DFT results

## ZrGeTe4 in Cmc21
r2SCAN+rVV10 results
layer thickness d (between outermost atomic centres): 7.45 Å
layer-to-layer distance in the crystal: 8.10 Å
d_min (interlayer, atom to atom): 3.69 Å

## C6H4Cl2CuN2S in P21/m
r2SCAN+rVV10 results
layer thickness d (between outermost atomic centres): 10.43 Å
strain ε of the layer when freed from the bulk: 0.0 %
layer-to-layer distance in the crystal: 8.59 Å
d_min (interlayer, atom to atom): 2.48 Å

## CrTaTe4 in C2/m
r2SCAN+rVV10 results
layer thickness d (between outermost atomic centres): 3.45 Å
layer-to-layer distance in the crystal: 6.75 Å
d_min (interlayer, atom to atom): 3.95 Å

## titanium(III) oxychloride (TiOCl) in Pmmn
r2SCAN+U+rVV10 results
layer thickness d (between outermost atomic centres): 5.35 Å
layer-to-layer distance in the crystal: 7.97 Å
d_min (interlayer, atom to atom): 3.66 Å